{"compound": "KPO3", "space_group": "P21/c", "system": "interstitial H, in the growth that favours it most", "method": "r2SCAN with HSE06 band edges", "charge-state +1 formation energy (E_F at the VB maximum) [eV]": -2.48, "charge-state -1 formation energy (E_F at the VB maximum) [eV]": 6.14}
{"compound": "Ga3Fe2Y3O12 garnet", "method": "HSE", "largest sphere-integrated Fe moment magnitude [Bohr magnetons]": 4.09}
{"compound": "BaScAs2O8", "space_group": "C2/m", "method": "HSE", "theoretical band gap [eV]": 0.00}
{"compound": "Na2UHfN4", "space_group": "P2/m", "method": "r2SCAN shifted to the HSE06 gap", "refractive index at 589 nm nearly normal to the ab plane": 2.30, "b-axis refractive index at 589 nm": 2.86, "589 nm refractive index along an indicatrix axis inclined at 3° to a": 3.03}
{"compound": "Ru2MnNb", "space_group": "Fm-3m", "method": "r²SCAN", "net spin moment [μ_B/atom]": 0.00}
{"compound": "ordered Mg0.25Cd0.75Te", "space_group": "Amm2", "method": "r²SCAN", "large-polaron binding energy for holes [meV]": 18, "Fröhlich binding energy for electrons [meV]": 8}
{"compound": "Sr2Au5Ga2", "space_group": "P4/mmm", "method": "r²SCAN", "DOS at the Fermi level [per eV per atom]": 0.32}
{"compound": "ordered HgGeP0.5As1.5", "space_group": "Pc", "method": "SevenNet-l3i5 (machine-learned potential)", "K_0 [GPa]": 59}
{"compound": "SiBr3", "space_group": "C2/m", "method": "r2SCAN+rVV10 shifted to the HSE06 gap", "threshold energy for direct absorption of 1 per micrometer [eV]": 5.20, "theoretical onset–gap separation (E_onset − E_gap) [eV]": 0.06, "threshold energy for direct absorption of 10 per micrometer [eV]": 5.32, "optical absorption coefficient for vertical transitions at a wavelength of 589 nm [per μm]": 0.00, "ideal solar cell efficiency for a 0.5 μm thick absorber with direct absorption only [%]": 0.0}
{"compound": "β-MnB4O7", "method": "HSE", "theoretical min. direct gap [eV]": 6.57}
{"compound": "CoTeSe2", "space_group": "P21/m", "method": "r2SCAN+rVV10", "mean force-constant self-term for Co [N/m]": 162, "mean force-constant self-term for Te [N/m]": 85, "mean force-constant self-term for Se [N/m]": 124}
{"compound": "HfCuGe", "space_group": "I4/mmm", "method": "r²SCAN", "ω_p [eV]": 4.4, "rms Fermi velocity [×10⁶ m/s]": 0.70, "N_↑(E_F) + N_↓(E_F) [per eV per atom]": 0.24, "λ_ep": 0.18, "transport EPC parameter": 0.20, "phonon energy at which the cumulative transport electron-phonon coupling reaches half its total [meV]": 15}